Computed values

Task: estimate the SevenNet-0 (machine-learned potential) result for LaLuRh6B4 in P6/mmm, No. 191.
Answer: volume of the unit cell 162.5 Å³ and number of atoms in the cell 12

Task: estimate the DFT-PBEsol result for Rb$_2$Zr$_2$O$_5$ in P4/mmm.
Answer: conventional cell volume 148.1 Å³ and number of atoms in the cell 9

Q: What does PET-OMat-S (machine-learned potential) give for CoCu$_5$ in Cmmm?
A: The unit cell volume is 139.8 Å³ and the number of formula units Z is 2.

Q: What does DFT-PBEsol give for Cu3AuLi16 in I4/m?
A: The unit cell volume is 621.4 Å³, the number of formula units Z is 2 and the volume per atom is 15.53 Å³.

Task: estimate the DFT-PBEsol result for La2MoO6 in P-31m.
Answer: unit-cell volume (9 atoms) 129.7 Å³

Task: estimate the r2SCAN+rVV10 result for Ni$_5$AuSn$_6$ in R-3.
Answer: volume of the unit cell (hexagonal axes) 636.0 Å³ and number of formula units Z 3

Q: What does r2SCAN+rVV10 give for Cs$_2$Zn$_3$SnP$_4$ in Cm?
A: The cell volume V (20 atoms) is 498.4 Å³.

Task: estimate the r2SCAN+D4 result for Ge$_3$AsTe$_4$ in R-3m.
Answer: unit-cell volume (hexagonal axes) 1358 Å³ and number of formula units Z 6

Q: What does r2SCAN+rVV10 give for C$_{13}$H$_9$BrN$_2$O$_2$ in P2$_1$?
A: The volume of the unit cell (Z = 2) is 543.2 Å³ and the volume per atom is 10.06 Å³.

Q: What does DFT-r2SCAN give for Na4OI2 in I4/mmm?
A: The conventional cell volume (14 atoms) is 341.2 Å³ and the volume per atom is 24.37 Å³.

Task: estimate the r2SCAN+rVV10 result for Ag2PbGeSe4 in I222.
Answer: unit cell volume 396.8 Å³, number of formula units Z 2 and volume per atom 24.80 Å³

Q: What does PET-OMat-S (machine-learned potential) give for Co$_6$In$_2$CN in Fm-3m?
A: The volume of the unit cell is 453.3 Å³ and the number of atoms in the cell is 40.